Simulation summary

## NiPt(BO3)2 (R-3)
r2SCAN+U results
cell volume per atom: 9.1 Å³/atom

## LaSnSbO6 (P312, no. 149), conduction electrons
HSE06 + SOC results
maximum S²σ/τ at 300 K: 2.7 ×10¹⁰ W/(m K² s)
maximum S²σ/τ at 600 K: 7.4 ×10¹⁰ W/(m K² s)
maximum S²σ/τ at 900 K: 13 ×10¹⁰ W/(m K² s)